{"compound": "Rb₂Br₃ClF₂", "space_group": "I4mm", "method": "r2SCAN", "magnetic moment [μB/formula unit]": 0.00}
{"compound": "Y₃Ni₇B₂", "space_group": "P6₃/mmc", "method": "r2SCAN", "magnetic moment [μB/formula unit]": 0.00}
{"compound": "CaLa₂Sc₂In₅", "space_group": "P4/mbm", "method": "r2SCAN", "magnetic moment [μB/formula unit]": 1.21}
{"compound": "MnRu₂Co", "space_group": "P3m1", "method": "PBEsol", "magnetic moment [μB/formula unit]": 0.49}
{"compound": "Mg₂AsN₃", "space_group": "Cmc2₁", "method": "HSE06", "magnetic moment [μB/formula unit]": 0.00}
{"compound": "L12 FePd₃", "method": "rev-vdW-DF2", "magnetic moment [μB/formula unit]": 4.29}
{"compound": "MgFeP", "space_group": "P4/nmm", "method": "r2SCAN", "magnetic moment [μB/formula unit]": 0.00}
{"compound": "Ba₃SrSc₂Ta₂O₁₂", "space_group": "Pn3̄m", "method": "HSEsol", "magnetic moment [μB/formula unit]": 0.00}
{"compound": "Ni₆Cu₅Ga", "space_group": "Immm", "method": "r2SCAN", "magnetic moment [μB/formula unit]": 0.00}
{"compound": "BaVBi₂", "space_group": "I4/mmm", "method": "LDA", "magnetic moment [μB/formula unit]": 0.00}
{"compound": "La4ZnTe3", "space_group": "Cmmm", "method": "r2SCAN+rVV10", "magnetic moment [μB/formula unit]": 0.00}
{"compound": "Ni2PtIrO8", "space_group": "Cmm2", "method": "HSE06", "remark": "the magnetic order is undecided", "magnetic moment [μB/formula unit]": 0.00}
{"compound": "YInN₂", "space_group": "Pna2₁", "method": "r2SCAN", "magnetic moment [μB/formula unit]": 0.00}
{"compound": "BaSiO₃", "space_group": "P2₁/c", "method": "r2SCAN", "magnetic moment [μB/formula unit]": 0.00}
{"compound": "CsScO₂", "space_group": "P6₃/mmc", "method": "r2SCAN", "magnetic moment [μB/formula unit]": 0.00}
{"compound": "La11CuIn8Ga12O48", "space_group": "P1", "method": "r2SCANh", "magnetic moment [μB/formula unit]": 0.00}
{"compound": "Cd15PbGe8Si8P32", "space_group": "P2", "method": "r2SCANh", "magnetic moment [μB/formula unit]": 0.00}
{"compound": "PbP₂O₇", "space_group": "R3̄", "method": "r2SCAN+rVV10", "magnetic moment [μB/formula unit]": 0.00}
{"compound": "Fe3Zn", "space_group": "P4/mmm", "method": "LDA", "magnetic moment [μB/formula unit]": 7.03}
{"compound": "ZrNiGa", "space_group": "P6̄2m", "method": "r2SCAN", "magnetic moment [μB/formula unit]": 0.00}
{"compound": "Mg₂Ti₃O₈", "space_group": "P6₃mc", "method": "HSE06", "magnetic moment [μB/formula unit]": 0.00}
{"compound": "TiTa2Mn3", "space_group": "P4/mmm", "method": "HSE06", "magnetic moment [μB/formula unit]": 0.00}
{"compound": "Mn₂Ir₃Au₃", "space_group": "P4̄m2", "method": "PW91", "remark": "another spin order may be lower", "magnetic moment [μB/formula unit]": 7.44}
{"compound": "HoCo₃Cu₂", "space_group": "P6/mmm", "method": "LDA", "remark": "another spin order may be lower", "magnetic moment [μB/formula unit]": 7.96}
{"compound": "Cs₂AgIrO₅", "space_group": "Fmm2", "method": "r2SCAN", "magnetic moment [μB/formula unit]": 0.00}
{"compound": "CaZn2O3", "space_group": "Immm", "method": "r2SCAN", "magnetic moment [μB/formula unit]": 0.00}
{"compound": "Ti5Ge3", "space_group": "P63/mcm", "method": "r2SCAN", "magnetic moment [μB/formula unit]": 0.00}
{"compound": "LiSrAuSnP", "space_group": "P3m1", "method": "r2SCAN", "magnetic moment [μB/formula unit]": 0.00}
{"compound": "W₄Si₈N₁₆Se₃", "space_group": "Pc", "method": "r2SCAN+rVV10", "magnetic moment [μB/formula unit]": 0.00}
{"compound": "Mn₈Si", "space_group": "Fmm2", "method": "r2SCAN", "magnetic moment [μB/formula unit]": 5.3}
{"compound": "Mn3Pd7", "space_group": "I4/mmm", "method": "r2SCAN", "remark": "the magnetic order is undecided", "magnetic moment [μB/formula unit]": 0.00}
{"compound": "MgH₂SO₄F₂", "space_group": "Pnma", "method": "HSE06+D3", "magnetic moment [μB/formula unit]": 0.00}